{"compound": "Cu2ICl", "space_group": "I-42d", "method": "r²SCAN", "electrons per atom (filled shells, Cu 3d)": 9.9, "band centre from the valence band top (filled shells, Cu 3d) [eV]": -1.45, "electrons per atom (filled shells, I 5p)": 5.4, "band centre from the valence band top (filled shells, I 5p) [eV]": -3.91, "electrons per atom (filled shells, Cl 3p)": 5.6, "band centre from the valence band top (filled shells, Cl 3p) [eV]": -5.55}
{"compound": "monoclinic Ba6Sb2AsTe", "space_group": "No. 14", "method": "r2SCAN+rVV10", "net spin moment (with spin-orbit coupling) [μB per formula unit]": 0.96}
{"compound": "zinc-blende GeSi", "space_group": "F-43m", "method": "HSE06+D3", "volume [Å³ per atom]": 20.7}
{"compound": "trigonal Zn3S2Te", "space_group": "No. 156", "method": "r²SCAN", "lowest optical phonon at the zone centre (negative if imaginary) [cm⁻¹]": 47.36, "mean lattice thermal conductivity at 300 K [W/(m K)]": 10.65, "lattice thermal conductivity across the c axis at 300 K [W/(m K)]": 11.25, "lattice thermal conductivity along the c axis at 300 K [W/(m K)]": 9.457, "mean lattice thermal conductivity at 300 K with a single isotope of each element [W/(m K)]": 11.09}
{"compound": "monoclinic Ag5BiTe6", "space_group": "No. 12", "method": "r2SCAN+rVV10", "states at the Fermi level per eV per atom of its element (Ag 4d)": 0.17, "states at the Fermi level per eV per atom of its element (Bi 6s)": 0.082, "states at the Fermi level per eV per atom of its element (Bi 6p)": 0.19, "states at the Fermi level per eV per atom of its element (Te 5s)": 0.014, "states at the Fermi level per eV per atom of its element (Te 5p)": 0.81}
{"compound": "monoclinic Ba2YWO6", "space_group": "No. 12", "method": "r2SCAN+U shifted to the HSE06 gap", "theoretical onset above band gap [eV]": 1.70, "onset of direct absorption at 10 per μm [eV]": 2.69, "direct absorption at 589 nm [per μm]": 0.081, "efficiency of an ideal solar cell 0.5 μm thick by direct absorption [%]": 5.0}
{"compound": "orthorhombic Y2S3", "space_group": "No. 62", "system": "magnesium substituting for yttrium, Wyckoff 4c, x = 0.01, y = 0.25, z = 0.19", "method": "r2SCAN with HSE06 band edges", "transition level above valence band (+1/0) [eV]": 0.45, "transition level below conduction band (+1/0) [eV]": 1.01, "transition level above valence band (0/-1) [eV]": 0.45, "transition level below conduction band (0/-1) [eV]": 1.01}
{"compound": "tetragonal MgFeRh2", "space_group": "No. 123", "method": "r²SCAN", "reflectance (450 nm) [%]": 60, "reflectance (550 nm) [%]": 58, "reflectance (633 nm) [%]": 54, "reflectance (650 nm) [%]": 54}
{"compound": "tetragonal CaY3Co8P8", "space_group": "No. 123", "method": "r²SCAN", "formation energy [eV per atom]": -0.99}
{"compound": "stannite CuZn2GaSe4", "system": "at a temperature of 600 K", "method": "r²SCAN", "frequency below which heat is carried in 100 nm grains (50%) [cm-1]": 48, "frequency below which heat is carried in 100 nm grains (90%) [cm-1]": 102}
{"compound": "monoclinic MgAu3In", "space_group": "No. 8", "method": "r²SCAN", "resistivity times mean free path along worst axis [×10⁻¹⁶ Ω m²]": 16.7}
{"compound": "fluorite-type TbH2", "method": "r²SCAN", "bulk modulus [GPa]": 87}
{"compound": "hexagonal Ce5NiPb3", "space_group": "No. 193", "method": "r²SCAN", "net magnetic moment [μB per atom]": 0.68}
{"compound": "cubic Al32AsP31", "space_group": "No. 215", "system": "neutral missing aluminum atom, at the Al-rich extreme", "method": "r²SCAN", "formation energy [eV]": 5.23}
{"compound": "monoclinic MgTi(PO4)2", "space_group": "No. 12", "method": "r²SCAN", "net magnetic moment [μB per atom]": 0.00}
{"compound": "LaPdScSe3", "space_group": "P21/m", "method": "r²SCAN", "field gradient Vzz (La) [×10²¹ V/m²]": 6.20, "field gradient's asymmetry (La)": 0.49, "quadrupole coupling size (La) [MHz]": 30.9, "highest NQR line (La) [MHz]": 6.45, "field gradient Vzz (Sc) [×10²¹ V/m²]": 0.90, "field gradient's asymmetry (Sc)": 0.95}